First-principles data

Within HSE06, an oxygen–zirconium divacancy (V_O–V_Zr) in baddeleyite (zirconium(IV) oxide) (remark: the host may rearrange around v_O–v_Zr(+2); a lower state of v_O–v_Zr(+2) may be missing; the host may rearrange around v_Zr(0); v_Zr can rearrange into a lower defect) is found to have a pair binding energy for Fermi level at the host's own trapped hole's level (> 0 is attractive) of 0.85 eV.